Calculated properties

crystal  symmetry  theory  remark  result
HfMoO4  P4/mmm  PBEsol  not the ground state  volume of the unit cell (6 atoms) 61.19 Å³
Zr4N  P-3m1  r2SCAN  -  volume of the unit cell (Z = 1) 95.90 Å³; volume per atom 19.18 Å³
weissbergite (TlSbS2)  -  MS2  -  volume of the unit cell 433.3 Å³; number of formula units Z 4; volume per atom 27.08 Å³
iridarsenite (IrAs2)  -  rVV10  -  volume of the unit cell (12 atoms) 224.5 Å³; volume per atom 18.71 Å³
InB5P2Sb4  P3m1  MACE-MPA-0 (machine-learned potential)  -  volume of the unit cell 223.3 Å³; number of formula units Z 1; volume per atom 18.61 Å³
PtBrCl  P-1  r²SCAN+rVV10  -  volume of the unit cell (Z = 2) 144.0 Å³
CdSnS  P3m1  MS2  -  volume of the unit cell 69.19 Å³; number of formula units Z 1
2H-WS2  P6_3/mmc  optB86b-vdW  -  volume of the unit cell (Z = 2) 108.3 Å³
CaH(BH4)  Pmn2_1  r2SCAN  -  volume of the unit cell (Z = 2) 121.7 Å³
ScInSb2Se6  Pm  r²SCAN+D3(BJ)  -  volume of the unit cell 263.6 Å³; number of atoms in the cell 10
1T-TiSe2  -  PBE+D3(BJ)  -  volume of the unit cell (3 atoms) 61.51 Å³
Sr2CdO3  I4/mmm  r2SCAN  -  volume of the unit cell 189.7 Å³; number of formula units Z 2; volume per atom 15.81 Å³
ThSeS  P2_1/c  r²SCAN+rVV10  -  volume of the unit cell 338.6 Å³; number of atoms in the cell 12
Po3TeSe8  C2  HSE06+D3(BJ)  -  volume of the unit cell (24 atoms) 647.9 Å³; volume per atom 27.00 Å³
CoTi3Se6S2  C2/m  r²SCAN+rVV10  -  volume of the unit cell 490.6 Å³; number of formula units Z 2; volume per atom 20.44 Å³
C2Cl6Br5SeTa  Cmc2_1  r²SCAN+D3(BJ)  -  volume of the unit cell (60 atoms) 1788 Å³
Nb16ZrV  C2/m  r2SCAN  -  volume of the unit cell (36 atoms) 647.0 Å³
PrAlGe  I4_1md  r2SCAN  -  volume of the unit cell (Z = 4) 272.0 Å³; volume per atom 22.67 Å³
CaHgP  P-62m  PBEsol  -  volume of the unit cell 197.1 Å³; number of formula units Z 3
ZrTi3Si4  Pm  PET-MAD-S 1.6 (machine-learned potential)  -  volume of the unit cell 124.7 Å³; number of atoms in the cell 8
NaAlSnPbO6  R3  MACE-MPA-0 (machine-learned potential)  -  volume of the unit cell (hexagonal axes, Z = 3) 368.3 Å³
Sc2WO6  P2_12_12_1  r2SCAN  -  volume of the unit cell (Z = 4) 422.6 Å³; volume per atom 11.74 Å³
MoPd12  Im-3  r2SCAN  -  volume of the unit cell (26 atoms) 402.2 Å³
Mn2FeCo2  I4/mmm  r2SCAN  -  volume of the unit cell 120.5 Å³; number of atoms in the cell 10; volume per atom 12.05 Å³
VMoS3Se  P3m1  PBE+D3(BJ)  -  volume of the unit cell 105.4 Å³; number of atoms in the cell 6; volume per atom 17.56 Å³
cubic Cs2AgSbCl6  -  PBE  -  volume of the unit cell 1285 Å³; number of formula units Z 4
Cd4SSeTe2  Amm2  PBEsol  -  volume of the unit cell 481.6 Å³; number of formula units Z 2
InGeTe3  P-31m  rev-vdW-DF2  -  volume of the unit cell 319.5 Å³; number of formula units Z 2
Mg4Pt2PdZn  R-3m  HISS  -  volume of the unit cell (hexagonal axes) 383.2 Å³; number of atoms in the cell 24
normal spinel MgIn2S4  -  PET-MAD-S 1.6 (machine-learned potential)  -  volume of the unit cell (56 atoms) 1258 Å³; volume per atom 22.47 Å³
TlIn2(BO3)3  C2/c  r²SCAN+rVV10  -  volume of the unit cell (60 atoms) 643.8 Å³; volume per atom 10.73 Å³
cubic GeSe  -  PBEsol  -  volume of the unit cell (Z = 4) 171.3 Å³